Computed values

KCaMoF5 (Pmmm) by r²SCAN+U => unit cell volume (8 atoms) 161.4 Å³
tetragonal LiBi (P4/mmm) by PBE => unit cell volume 48.28 Å³, number of atoms in the cell 2
Pd2AgSb (Fm-3m) by HSE06 => unit cell volume 272.0 Å³, number of atoms in the cell 16
FrRbNaSb (P-3m1) by r2SCAN => unit cell volume 362.8 Å³, number of atoms in the cell 8